DFT results

[r²SCAN] AuCu₄U (F4̄3m, no. 216): Re(ε) at 633 nm = 11, optical dielectric constant (imaginary part, 633 nm) = 19
[r²SCAN] Rh₃NiB₂ (C2/m, no. 12): Re(ε) at 633 nm = -6.7, optical dielectric constant (imaginary part, 633 nm) = 17
[r²SCAN] Y₂SbO₂ (I4/mmm, no. 139): Re(ε) at 633 nm = 0.36, optical dielectric constant (imaginary part, 633 nm) = 0.38
[r²SCAN] In₃CuSc₃Si₂ (P6̄2m, no. 189): Re(ε) at 633 nm = 1.6, optical dielectric constant (imaginary part, 633 nm) = 24
[r²SCAN] Ni₃Sr₂Si₂ (Pmma, no. 51): Re(ε) at 633 nm = -4.1, optical dielectric constant (imaginary part, 633 nm) = 13
[r²SCAN] Co₂Ta₃Hf (Fmm2, no. 42): Re(ε) at 633 nm = -3.1, optical dielectric constant (imaginary part, 633 nm) = 28
[r²SCAN] Zn₂CuPt (Pmmn, no. 59): Re(ε) at 633 nm = -14, optical dielectric constant (imaginary part, 633 nm) = 8.8
[r²SCAN] RhCa₃Si₃ (Cmcm, no. 63): Re(ε) at 633 nm = 4.5, optical dielectric constant (imaginary part, 633 nm) = 18
[r²SCAN] Ti8Sn4ON3 (P-3m1): Re(ε) at 633 nm = -0.60, optical dielectric constant (imaginary part, 633 nm) = 19
[r²SCAN] OsScGe (P6̄2m, no. 189): Re(ε) at 633 nm = 14, optical dielectric constant (imaginary part, 633 nm) = 24
[r2SCAN+rVV10] BiSc₄SbTe₂ (P2/m, no. 10): Re(ε) at 633 nm = 6.9, optical dielectric constant (imaginary part, 633 nm) = 9.1
[r²SCAN] PtIrCaGe₂ (I4̄m2, no. 119): Re(ε) at 633 nm = -0.21, optical dielectric constant (imaginary part, 633 nm) = 18
[r²SCAN] Ca2Rh2Bi (C2/c): Re(ε) at 633 nm = 0.72, optical dielectric constant (imaginary part, 633 nm) = 15
[r²SCAN] Sr2ZnGa2 (C2/m): Re(ε) at 633 nm = -1.1, optical dielectric constant (imaginary part, 633 nm) = 16
[r²SCAN] Sn₂GaMg₈ (C2/m, no. 12): Re(ε) at 633 nm = -14, optical dielectric constant (imaginary part, 633 nm) = 32
[r²SCAN] ZrMg₄Sc (Pmmm, no. 47): Re(ε) at 633 nm = -12, optical dielectric constant (imaginary part, 633 nm) = 15
[r²SCAN] Cr₂AlS₄ (Fd3̄m, no. 227): Re(ε) at 633 nm = 6.3, optical dielectric constant (imaginary part, 633 nm) = 1.6
[r²SCAN] ZnPd (C2/m, no. 12): Re(ε) at 633 nm = -8.2, optical dielectric constant (imaginary part, 633 nm) = 13
[r²SCAN] AlZn₁₁Zr (C2/m, no. 12): Re(ε) at 633 nm = 10, optical dielectric constant (imaginary part, 633 nm) = 36
[r²SCAN] GaIr₂MgSr₂ (Ibam, no. 72): Re(ε) at 633 nm = 0.11, optical dielectric constant (imaginary part, 633 nm) = 22
[r²SCAN] LaRh2Sn2 (P4/nmm): Re(ε) at 633 nm = 0.50, optical dielectric constant (imaginary part, 633 nm) = 14
[r²SCAN] Y3Cu (Immm): Re(ε) at 633 nm = -0.85, optical dielectric constant (imaginary part, 633 nm) = 14
[r2SCAN+rVV10] Bi₁₂Ir₄Ca (Im3̄, no. 204): Re(ε) at 633 nm = 3.4, optical dielectric constant (imaginary part, 633 nm) = 32
[r²SCAN] GaHf₂Ge₃ (Amm2, no. 38): Re(ε) at 633 nm = 9.9, optical dielectric constant (imaginary part, 633 nm) = 24